According to HSE, CdPt4Th5 (space group P4/m) has a HSE06 bulk modulus of 115 GPa, an elastic shear modulus μ at the HSE06 level of 22 GPa and a HSE06 Young's modulus of 62 GPa.